{"formula": "orthorhombic Sr2Si", "sg": "Pnma", "xc": "r²SCAN", "bulk modulus B0 [GPa]": 31}
{"formula": "ScRu3B2", "sg": "P6/mmm", "xc": "HSE06", "bulk modulus B0 [GPa]": 257}
{"formula": "GaMgLa2", "sg": "Cmcm", "xc": "r²SCAN", "bulk modulus B0 [GPa]": 48}
{"formula": "beta-cristobalite-type germanium(IV) oxide", "sg": "I-42d", "xc": "Hartree-Fock", "bulk modulus B0 [GPa]": 31, "experiment": "GeO2 (rutile, P42/mnm): bulk modulus = 257.6 GPa (ultrasonics)"}
{"formula": "LaBaS2", "sg": "P63/mmc", "xc": "r2SCAN+rVV10", "bulk modulus B0 [GPa]": 63}
{"formula": "Nb4InC2S", "sg": "P-6m2", "xc": "PBEsol", "bulk modulus B0 [GPa]": 189}
{"formula": "scandium oxide chloride (ScOCl)", "sg": "Pmmn", "xc": "rev-vdW-DF2", "bulk modulus B0 [GPa]": 38}
{"formula": "PbAg2S3", "sg": "Cmc21", "xc": "r²SCAN", "bulk modulus B0 [GPa]": 52}
{"formula": "9R Li", "sg": "R-3m", "xc": "LDA", "bulk modulus B0 [GPa]": 16, "experiment": "Li (bcc, Im-3m): bulk modulus = 11.6 GPa (298 K)"}
{"formula": "Mo3VNb", "sg": "Cmcm", "xc": "r²SCAN", "bulk modulus B0 [GPa]": 238}
{"formula": "MoZr2Ge2", "sg": "P4/mbm", "xc": "r²SCAN", "bulk modulus B0 [GPa]": 162}
{"formula": "Cs4Au2HCl", "sg": "P2/m", "xc": "PBEsol", "bulk modulus B0 [GPa]": 11}